{"formula": "CrF5Mg", "sg": "C2/c", "xc": "vdW-DF-C09", "magnetic moment [μB per formula unit]": 3.00}
{"formula": "AgPt2S3", "sg": "R-3m", "xc": "DFT (r2SCAN)", "magnetic moment [μB per formula unit]": 0.00}
{"formula": "CdSe4SiSr", "sg": "Ama2", "xc": "DFT (r2SCAN)", "magnetic moment [μB per formula unit]": 0.00}
{"formula": "MoScTc7Zr3", "sg": "Cm", "xc": "DFT (r2SCAN)", "magnetic moment [μB per formula unit]": 0.00}
{"formula": "Ba2Ga3Sn", "sg": "Pmm2", "xc": "DFT (r2SCAN)", "magnetic moment [μB per formula unit]": 0.00}
{"formula": "Cr3V2", "sg": "I4/mmm", "xc": "DFT (r2SCAN)", "magnetic moment [μB per formula unit]": 0.00}
{"formula": "BeSe4Zn3", "sg": "P-43m", "xc": "r2SCAN+rVV10", "magnetic moment [μB per formula unit]": 0.00}
{"formula": "FeO3Sr", "sg": "P21/m", "xc": "r2SCAN+U", "magnetic moment [μB per formula unit]": 0.00}